Task: estimate the r2SCAN+SOC result for holes in CaIn2P2 (P63/mmc) (remark: The undoped crystal's own electrons and holes change the coefficient by 10 μV/K or more up to 10¹⁸ per cm³ at 900 K, and the second set's often at heavier doping and lower temperature too. Those values hang on the gap, and on giving electrons and holes the same relaxation time. r2SCAN usually makes a gap too narrow).
Answer: maximum PF/τ at 300 K 3.7 ×10¹⁰ W/(m K² s), maximum PF/τ at 600 K 9.0 ×10¹⁰ W/(m K² s) and maximum PF/τ at 900 K 14 ×10¹⁰ W/(m K² s)

Q: What does HSE06+SOC give for p-type transport in Ni2In-type calcium fluoride?
A: The maximum PF/τ at 300 K is 13 ×10¹⁰ W/(m K² s), the maximum PF/τ at 600 K is 33 ×10¹⁰ W/(m K² s) and the maximum PF/τ at 900 K is 43 ×10¹⁰ W/(m K² s).

Q: What does r2SCAN+SOC give for CB electrons in As2SO6 (No. 18)?
A: The maximum PF/τ at 600 K is 25 ×10¹⁰ W/(m K² s) and the maximum PF/τ at 900 K is 30 ×10¹⁰ W/(m K² s).

Q: What does HSE06+SOC give for p-type transport in ZnRh2Se4 (No. 227)?
A: The maximum PF/τ at 300 K is 16 ×10¹⁰ W/(m K² s), the maximum PF/τ at 600 K is 30 ×10¹⁰ W/(m K² s) and the maximum PF/τ at 900 K is 33 ×10¹⁰ W/(m K² s).

Q: What does HSE06+SOC give for p-type transport in Ru2HfSi (No. 225)?
A: The maximum power factor divided by relaxation time at 300 K with a Seebeck coefficient magnitude of at least 100 μV/K is 4.2 ×10¹⁰ W/(m K² s).

Q: What does HSE06+SOC give for holes in C11H9CuIN3O (P-1) (remark: The holes are so heavy that they may hop rather than move in bands, which the calculation assumes)?
A: The maximum PF/τ at 900 K is 0.46 ×10¹⁰ W/(m K² s).

Task: estimate the HSE06+SOC result for p-type transport in barium tritelluride (No. 113).
Answer: maximum PF/τ at 300 K 23 ×10¹⁰ W/(m K² s), maximum PF/τ at 600 K 41 ×10¹⁰ W/(m K² s) and maximum PF/τ at 900 K 54 ×10¹⁰ W/(m K² s)

Q: What does r2SCAN+SOC give for p-type transport in BaSr3Ti4O12 (No. 107)?
A: The maximum PF/τ at 300 K is 18 ×10¹⁰ W/(m K² s), the maximum PF/τ at 600 K is 50 ×10¹⁰ W/(m K² s) and the maximum PF/τ at 900 K is 73 ×10¹⁰ W/(m K² s).

Q: What does HSE06+SOC give for p-type transport in CaGe2O5 (No. 2)?
A: The maximum PF/τ at 300 K is 14 ×10¹⁰ W/(m K² s), the maximum PF/τ at 600 K is 21 ×10¹⁰ W/(m K² s) and the maximum PF/τ at 900 K is 22 ×10¹⁰ W/(m K² s).

Task: estimate the HSE06+SOC result for p-type transport in Ag5VO4F2 (No. 38).
Answer: maximum PF/τ at 300 K 14 ×10¹⁰ W/(m K² s), maximum PF/τ at 600 K 27 ×10¹⁰ W/(m K² s) and maximum PF/τ at 900 K 37 ×10¹⁰ W/(m K² s)

Q: What does HSE06+SOC give for CB electrons in MgBeTe2 (No. 31)?
A: The maximum power factor divided by relaxation time at 300 K with a Seebeck coefficient magnitude of at least 100 μV/K is 3.7 ×10¹⁰ W/(m K² s) and the maximum power factor divided by relaxation time at 600 K with a Seebeck coefficient magnitude of at least 100 μV/K is 20 ×10¹⁰ W/(m K² s).

Q: What does HSE06+SOC give for p-type transport in Ca3ZnGe5O14 (No. 150) (remark: The holes are so heavy that they may hop rather than move in bands, which the calculation assumes)?
A: The maximum PF/τ at 300 K is 15 ×10¹⁰ W/(m K² s), the maximum PF/τ at 600 K is 17 ×10¹⁰ W/(m K² s) and the maximum PF/τ at 900 K is 16 ×10¹⁰ W/(m K² s).

Task: estimate the r2SCAN+SOC result for holes in Ca2ZnMoO6 (P21/c).
Answer: maximum PF/τ at 300 K 37 ×10¹⁰ W/(m K² s), maximum PF/τ at 600 K 49 ×10¹⁰ W/(m K² s) and maximum PF/τ at 900 K 49 ×10¹⁰ W/(m K² s)

Task: estimate the r2SCAN+SOC result for p-type transport in LaPdBi (No. 216) (remark: The undoped crystal's own electrons and holes change the coefficient by 10 μV/K or more up to 10¹⁸ per cm³ at 300 K, up to 10¹⁹ at 600 K and up to 10²⁰ at 900 K, and the second set's often at heavier doping and lower temperature too. Those values, of which some even have their sign reversed, hang on the gap, and on giving electrons and holes the same relaxation time. HSE06 gives these bands a gap of 0.24 eV).
Answer: maximum power factor divided by relaxation time at 900 K with a Seebeck coefficient magnitude of at least 100 μV/K 16 ×10¹⁰ W/(m K² s)

Task: estimate the HSE06+SOC result for p-type transport in MgGe2O5 (No. 2).
Answer: maximum PF/τ at 300 K 9.8 ×10¹⁰ W/(m K² s), maximum PF/τ at 600 K 14 ×10¹⁰ W/(m K² s) and maximum PF/τ at 900 K 17 ×10¹⁰ W/(m K² s)

Q: What does r2SCAN+SOC give for p-type transport in CaZr4O9 (No. 12)?
A: The maximum PF/τ at 300 K is 2.0 ×10¹⁰ W/(m K² s), the maximum PF/τ at 600 K is 6.5 ×10¹⁰ W/(m K² s) and the maximum PF/τ at 900 K is 9.5 ×10¹⁰ W/(m K² s).

Task: estimate the r2SCAN+SOC result for p-type transport in Rb3SiF7 (No. 127) (remark: The holes are so heavy that they may hop rather than move in bands, which the calculation assumes).
Answer: maximum PF/τ at 300 K 24 ×10¹⁰ W/(m K² s), maximum PF/τ at 600 K 25 ×10¹⁰ W/(m K² s) and maximum PF/τ at 900 K 22 ×10¹⁰ W/(m K² s)

Task: estimate the HSE06+SOC result for CB electrons in magnesium hafnate (No. 148).
Answer: maximum PF/τ at 300 K 37 ×10¹⁰ W/(m K² s), maximum PF/τ at 600 K 48 ×10¹⁰ W/(m K² s) and maximum PF/τ at 900 K 51 ×10¹⁰ W/(m K² s)

Q: What does r2SCAN+SOC give for p-type transport in Sr3Ti2O5F4 (No. 139)?
A: The maximum PF/τ at 300 K is 9.2 ×10¹⁰ W/(m K² s), the maximum PF/τ at 600 K is 20 ×10¹⁰ W/(m K² s) and the maximum PF/τ at 900 K is 30 ×10¹⁰ W/(m K² s).

Q: What does HSE06+SOC give for holes in AsTeS2 (P1)?
A: The maximum PF/τ at 300 K is 17 ×10¹⁰ W/(m K² s), the maximum PF/τ at 600 K is 30 ×10¹⁰ W/(m K² s) and the maximum PF/τ at 900 K is 34 ×10¹⁰ W/(m K² s).

Q: What does HSE06+SOC give for CB electrons in chalcopyrite zinc silicon arsenide?
A: The maximum power factor divided by relaxation time at 300 K with a Seebeck coefficient magnitude of at least 100 μV/K is 12 ×10¹⁰ W/(m K² s) and the maximum power factor divided by relaxation time at 600 K with a Seebeck coefficient magnitude of at least 100 μV/K is 51 ×10¹⁰ W/(m K² s).

Task: estimate the HSE06+SOC result for electrons in BaPt2S4 (P21/m).
Answer: maximum PF/τ at 300 K 6.9 ×10¹⁰ W/(m K² s), maximum PF/τ at 600 K 16 ×10¹⁰ W/(m K² s) and maximum PF/τ at 900 K 25 ×10¹⁰ W/(m K² s)

Q: What does r2SCAN+SOC give for p-type transport in Zn2GeTe4 (No. 121) (remark: The undoped crystal's own electrons and holes change the coefficient by 10 μV/K or more up to 10¹⁸ per cm³ at 600 K and up to 10¹⁹ at 900 K, and the second set's often at heavier doping and lower temperature too. Those values hang on the gap, and on giving electrons and holes the same relaxation time. r2SCAN usually makes a gap too narrow. HSE06 gives these bands a gap of 0.88 eV)?
A: The maximum PF/τ at 300 K is 6.9 ×10¹⁰ W/(m K² s), the maximum PF/τ at 600 K is 20 ×10¹⁰ W/(m K² s) and the maximum PF/τ at 900 K is 36 ×10¹⁰ W/(m K² s).

Task: estimate the HSE06+SOC result for CB electrons in CsS3 (No. 2).
Answer: maximum PF/τ at 300 K 4.6 ×10¹⁰ W/(m K² s), maximum PF/τ at 600 K 6.9 ×10¹⁰ W/(m K² s) and maximum PF/τ at 900 K 9.7 ×10¹⁰ W/(m K² s)